| crystal | space group | theory | remark | top optical phonon [cm-1] |
|---|---|---|---|---|
| Sr2BiRhO6 | C2/m | DFT-r2SCAN | has imaginary modes; without LO-TO splitting | 577 |